crystal & space group & method & volume of the conventional unit cell [Å³] & number of formula units Z \\
\hline
Na2PuZr2S6 & No. 12 & DFT (r2SCAN) & 510.2 & 2 \\
NbV2Rh3 & No. 123 & MACE-MPA-0 (machine-learned potential) & 86.92 & 1 \\